DFT results

* Ag2InGaTe4 [I-42m]: HSE06 + SOC undoped conductivity over relaxation time (a, 300 K) 0.00014 ×10¹⁸ per Ω m s, undoped conductivity over relaxation time (a, 600 K) 0.030 ×10¹⁸ per Ω m s, undoped conductivity over relaxation time (a, 900 K) 0.25 ×10¹⁸ per Ω m s, undoped conductivity over relaxation time (c, 300 K) 0.00011 ×10¹⁸ per Ω m s, undoped conductivity over relaxation time (c, 600 K) 0.024 ×10¹⁸ per Ω m s, undoped conductivity over relaxation time (c, 900 K) 0.20 ×10¹⁸ per Ω m s
* MoSeS (molybdenum sulfide selenide) [P-3m1, trigonal]: r2SCAN + SOC (remark: The undoped crystal's own electrons and holes change the coefficient by 10 μV/K or more up to 10¹⁹ per cm³ at 900 K, and the second set's often at heavier doping and lower temperature too. Those values hang on the gap, and on giving electrons and holes the same relaxation time. r2SCAN usually makes a gap too narrow. HSE06 gives these bands a gap of 1.29 eV) undoped conductivity over relaxation time (a, 600 K) 0.0029 ×10¹⁸ per Ω m s, undoped conductivity over relaxation time (a, 900 K) 0.084 ×10¹⁸ per Ω m s, undoped conductivity over relaxation time (c, 600 K) 0.0013 ×10¹⁸ per Ω m s, undoped conductivity over relaxation time (c, 900 K) 0.031 ×10¹⁸ per Ω m s
* CdZnSi2As4 [I-4, tetragonal]: HSE06 + SOC undoped conductivity over relaxation time (900 K) 0.00020 ×10¹⁸ per Ω m s
* NbSe2Br2 [C2/m, monoclinic]: r2SCAN + SOC (remark: The undoped crystal's own electrons and holes change the coefficient by 10 μV/K or more up to 10¹⁹ per cm³ at 900 K, and the second set's often at heavier doping and lower temperature too. Those values, of which some even have their sign reversed, hang on the gap, and on giving electrons and holes the same relaxation time. r2SCAN usually makes a gap too narrow. HSE06 gives these bands a gap of 1.73 eV) undoped conductivity over relaxation time (best conducting, 600 K) 0.0015 ×10¹⁸ per Ω m s, undoped conductivity over relaxation time (best conducting, 900 K) 0.074 ×10¹⁸ per Ω m s, undoped conductivity over relaxation time (second, 600 K) 0.00059 ×10¹⁸ per Ω m s, undoped conductivity over relaxation time (second, 900 K) 0.025 ×10¹⁸ per Ω m s, undoped conductivity over relaxation time (third, 600 K) 0.00020 ×10¹⁸ per Ω m s, undoped conductivity over relaxation time (third, 900 K) 0.0095 ×10¹⁸ per Ω m s
* In7GeIrO8 [F-43m, cubic]: HSE06 + SOC undoped conductivity over relaxation time (900 K) 0.0063 ×10¹⁸ per Ω m s
* BaAu2GeSeS3 [P1, triclinic]: HSE06 + SOC undoped conductivity over relaxation time (900 K) 0.00055 ×10¹⁸ per Ω m s
* kermesite (Sb2OS2) [P-1]: HSE06 + SOC undoped conductivity over relaxation time (900 K) 8.6e-05 ×10¹⁸ per Ω m s
* Ag2MgSnS4 [P-42m, tetragonal]: HSE06 + SOC undoped conductivity over relaxation time (a, 900 K) 0.00045 ×10¹⁸ per Ω m s, undoped conductivity over relaxation time (c, 900 K) 0.00038 ×10¹⁸ per Ω m s
* La4TiO4Se4 [C2/m, monoclinic]: r2SCAN + SOC (remark: The undoped crystal's own electrons and holes change the coefficient by 10 μV/K or more up to 10¹⁸ per cm³ at 600 K and up to 10¹⁹ at 900 K, and the second set's often at heavier doping and lower temperature too. Those values, of which some even have their sign reversed, hang on the gap, and on giving electrons and holes the same relaxation time. r2SCAN usually makes a gap too narrow. HSE06 gives these bands a gap of 1.42 eV) undoped conductivity over relaxation time (best conducting, 600 K) 0.017 ×10¹⁸ per Ω m s, undoped conductivity over relaxation time (best conducting, 900 K) 0.33 ×10¹⁸ per Ω m s, undoped conductivity over relaxation time (second, 600 K) 0.0063 ×10¹⁸ per Ω m s, undoped conductivity over relaxation time (second, 900 K) 0.092 ×10¹⁸ per Ω m s, undoped conductivity over relaxation time (third, 600 K) 0.00061 ×10¹⁸ per Ω m s, undoped conductivity over relaxation time (third, 900 K) 0.0094 ×10¹⁸ per Ω m s
* 2H epsilon-gallium(II) selenide: r2SCAN + SOC undoped conductivity over relaxation time (900 K) 0.0011 ×10¹⁸ per Ω m s
* MgHg3Se4 [I-42m, tetragonal]: HSE06 + SOC undoped conductivity over relaxation time (600 K) 0.0050 ×10¹⁸ per Ω m s, undoped conductivity over relaxation time (900 K) 0.083 ×10¹⁸ per Ω m s
* SnGeTe2 [Pnma, orthorhombic]: r2SCAN + SOC (remark: The undoped crystal's own electrons and holes change the coefficient by 10 μV/K or more up to 10¹⁸ per cm³ at 300 K, up to 10¹⁹ at 600 K and up to 10²⁰ at 900 K, and the second set's often at heavier doping and lower temperature too. Those values, of which some even have their sign reversed, hang on the gap, and on giving electrons and holes the same relaxation time. r2SCAN usually makes a gap too narrow. HSE06 gives these bands a gap of 0.47 eV) undoped conductivity over relaxation time (b, 300 K) 0.020 ×10¹⁸ per Ω m s, undoped conductivity over relaxation time (b, 600 K) 0.66 ×10¹⁸ per Ω m s, undoped conductivity over relaxation time (b, 900 K) 2.7 ×10¹⁸ per Ω m s